DFT (r2SCAN) run on SnBe2SiP4 [I-4, No. 82] finished: vibrational entropy (50 K) = 8.8 J/(mol K), vibrational entropy (100 K) = 35.2 J/(mol K), vibrational entropy (200 K) = 98.4 J/(mol K), vibrational entropy (298 K) = 154.4 J/(mol K), vibrational entropy (600 K) = 276.0 J/(mol K), vibrational entropy (1000 K) = 373.6 J/(mol K)
DFT (r2SCAN) run on Hf4YS8 [R-3m, No. 166] finished: energy above hull = 0.0 meV/atom, cohesive energy = 6.00 eV/atom, states at Fermi level = 0.28 per eV per atom, unenhanced Sommerfeld coefficient = 8.7 mJ/(mol K²), density = 6.12 g/cm³, formation energy with spin-orbit coupling = -1.903 eV/atom
DFT (PBEsol) run on half-Heusler MgPtSb [F-43m] finished: mean linear thermal expansion coefficient at 300 K = 11.43 10⁻⁶/K, mean Grüneisen parameter at 300 K = 1.825, heat capacity at constant pressure at 300 K = 73.14 J/(mol K), entropy at 298.15 K = 108.84 J/(mol K)
DFT (r2SCAN) run on Ga4Mn2Zr [I4/mmm, No. 139] finished: energy above hull = 55 meV/atom, cohesive energy = 3.71 eV/atom, states at Fermi level = 0.39 per eV per atom, unenhanced Sommerfeld coefficient = 6.37 mJ/(mol K²), density = 7.34 g/cm³